First-principles data

When YbGeF6 in R-3 is calculated with r2SCAN, the cell volume V (hexagonal axes, Z = 3) is 355.2 Å³.
We ran PET-OMat-S (machine-learned potential) on Co2Ni2Mn in R-3m and found that its cell volume (hexagonal axes) is 162.7 Å³, its number of formula units Z is 3 and its volume per atom is 10.84 Å³.
When Pb3CdTe4 in P-43m is calculated with GFN1-xTB (tight binding), the unit cell volume (Z = 1) is 336.7 Å³ and the volume per atom is 42.08 Å³.
When Ti2GeN in P6_3/mmc is calculated with r²SCAN+rVV10, the cell volume V (Z = 2) is 101.7 Å³.
When Ag2GeSn in P4/mmm is calculated with PBEsol, the unit cell volume is 76.63 Å³ and the number of formula units Z is 1.
When La3Sb2Te in Immm is calculated with r²SCAN+rVV10, the cell volume is 413.2 Å³ and the number of formula units Z is 2.
We ran r²SCAN+U+rVV10 on InVBr4 in C2/m and found that its unit-cell volume (Z = 2) is 343.3 Å³.
We ran SevenNet-0 (machine-learned potential) on rhombohedral LaGaO3 in R-3c and found that its cell volume V (hexagonal axes, Z = 6) is 364.7 Å³ and its volume per atom is 12.16 Å³.